r²SCAN+rVV10, against HSE06's band edges gives As replacing Se in monoclinic Ag$_{2}$HgGeSe$_{2}$S$_{2}$ (space group C2) a depth of the defect's deepest level from the nearer band edge of 0.27 eV, an E$_{C}$ − E$_{D}$ of 0.88 eV, a defect acceptor level above the valence band edge of 0.81 eV, a classical energy barrier to non-radiative capture at the defect of 0.37 eV and an acceptor-related photoluminescence band maximum ħω_max of 0.58 eV.
r²SCAN, against HSE06's band edges gives Zn replacing Si in 6H-SiC (space group P6$_{3}$mc) a depth of the defect's deepest level from the nearer band edge of 1.37 eV.
a hydrogen-like model (on r²SCAN+rVV10's band mass) gives Li replacing Zn in monoclinic HgZn$_{2}$Se$_{3}$ (space group Cc) (remark: a hydrogen-like estimate) a depth of the defect's deepest level from the nearer band edge of 0.04 eV and a depth of the impurity acceptor level above the top of the valence band of 0.04 eV.